Calculations on PdNi2Ga (P4/mmm) with AM05 yield a unit cell volume of 48.54 Å³ and a number of formula units Z of 1.

Calculations on silver niobate (R3c) with PET-OMat-S+D3(BJ) (machine-learned potential) yield a unit cell volume (hexagonal axes, 30 atoms) of 374.1 Å³.

Calculations on Ta2Mn (P21/m) with r2SCAN meta-GGA yield a unit cell volume of 93.53 Å³ and a number of formula units Z of 2.

Calculations on MoHgB (Imma) with r2SCAN meta-GGA yield a unit cell volume of 173.3 Å³, a number of atoms in the cell of 12 and a volume per atom of 14.44 Å³.

With DFT (PBEsol), we obtain for AuYO2 (P6_3/mmc) a unit cell volume (8 atoms) of 111.0 Å³.

Calculations on Y6AlGaC2 (Fm-3m) with DFT-LDA yield a unit cell volume of 870.6 Å³ and a number of atoms in the cell of 40.

With r2SCAN meta-GGA, we obtain for CaZnGa (Imm2) a unit cell volume of 247.7 Å³ and a number of formula units Z of 4.

With r2SCAN+rVV10, we obtain for inverse perovskite Sc3InN a unit cell volume (Z = 1) of 87.66 Å³.

With SOGGA, we obtain for TaW3Mo2 (Cmm2) a unit cell volume (Z = 2) of 189.1 Å³.

Calculations on CrGe4 (Im-3m) with r2SCAN meta-GGA yield a unit cell volume (Z = 2) of 187.1 Å³.

Calculations on Sr2Sn2ZnCdSb4 (Cm) with DFT (PBEsol) yield a unit cell volume (20 atoms) of 582.1 Å³ and a volume per atom of 29.11 Å³.

Calculations on ZrScPb2 (Pmmm) with DFT-LDA yield a unit cell volume of 90.55 Å³, a number of atoms in the cell of 4 and a volume per atom of 22.64 Å³.